Computed values

According to r²SCAN, Y12Ru3In2 in I4/mmm, tetragonal has a ρλ product along the least favorable axis of 36.4 ×10⁻¹⁶ Ω m² and a transport spin polarisation of -28 %.

At the r²SCAN level, NaNbB4 in P6/mmm, hexagonal shows a ρλ product along the least favorable axis of 215 ×10⁻¹⁶ Ω m².

At the r²SCAN level, Rb2AgHg in P2_1/m, monoclinic shows a ρλ product along the least favorable axis of 70.5 ×10⁻¹⁶ Ω m².

According to r²SCAN, ordered Mg2RhGe0.5Si0.5 in P-6m2, hexagonal has a ρλ product along the least favorable axis of 196 ×10⁻¹⁶ Ω m².

According to r²SCAN, Sr3Pd2Ag2Ge4 in Immm, orthorhombic has a ρλ product along the least favorable axis of 54.1 ×10⁻¹⁶ Ω m².

At the r²SCAN level, Mg2Ni3P in R-3m, rhombohedral shows a ρλ product along the least favorable axis of 16.7 ×10⁻¹⁶ Ω m².

At the r²SCAN level, Ru2Si in C2/m, monoclinic shows a ρλ product along the least favorable axis of 37.0 ×10⁻¹⁶ Ω m².

According to r²SCAN, Fe4CoIr5 in Pmmm, orthorhombic has a ρλ product along the least favorable axis of 18.8 ×10⁻¹⁶ Ω m².

According to r²SCAN, Y2ScHfN4 in P2/m has a ρλ product along the least favorable axis of 19.1 ×10⁻¹⁶ Ω m².

At the r²SCAN level, Ti5Nb5Ge6 in Amm2, orthorhombic shows a ρλ product along the least favorable axis of 40.8 ×10⁻¹⁶ Ω m².

According to r²SCAN, La5IrAg2 in Pbam, orthorhombic has a ρλ product along the least favorable axis of 31.8 ×10⁻¹⁶ Ω m².

At the r²SCAN level, La4Sc in R-3m shows a ρλ product along the least favorable axis of 34.3 ×10⁻¹⁶ Ω m².

According to r²SCAN, ordered AgIn0.5Al0.5 in C2/m, monoclinic has a ρλ product along the least favorable axis of 13.2 ×10⁻¹⁶ Ω m².

According to r²SCAN, Y5Ir4Si10 in P4/mbm has a ρλ product along the least favorable axis of 45.8 ×10⁻¹⁶ Ω m².

At the r²SCAN level, ZrNi5B2 in Immm, orthorhombic shows a ρλ product along the least favorable axis of 22.1 ×10⁻¹⁶ Ω m².

According to r²SCAN, ScV2Ru3 in P4/mmm has a ρλ product along the least favorable axis of 34.6 ×10⁻¹⁶ Ω m² and a transport spin polarisation of 5 %.

At the r²SCAN level, MgZn11Ga in C2/m, monoclinic shows a ρλ product along the least favorable axis of 13.4 ×10⁻¹⁶ Ω m².

According to r²SCAN, Mg2Rh3Al5 in C2/c, monoclinic has a ρλ product along the least favorable axis of 30.5 ×10⁻¹⁶ Ω m².

According to r²SCAN, BaPtZn3 in Cmcm, orthorhombic has a ρλ product along the least favorable axis of 40.2 ×10⁻¹⁶ Ω m².

At the r²SCAN level, Nb2VW8 in C2/m, monoclinic shows a ρλ product along the least favorable axis of 12.1 ×10⁻¹⁶ Ω m².

According to r²SCAN, Ta6CrMn5 in Cmmm, orthorhombic has a ρλ product along the least favorable axis of 15.2 ×10⁻¹⁶ Ω m² and a transport spin polarisation of 0.0 %.

At the r²SCAN level, La6Ru3Ag in P2_1/m, monoclinic shows a ρλ product along the least favorable axis of 44.1 ×10⁻¹⁶ Ω m².

At the r²SCAN level, La4TaN5 in I4, tetragonal shows a ρλ product along the least favorable axis of 26.1 ×10⁻¹⁶ Ω m².

At the r²SCAN level, TaPd4Cu in C2/m shows a ρλ product along the least favorable axis of 16.9 ×10⁻¹⁶ Ω m².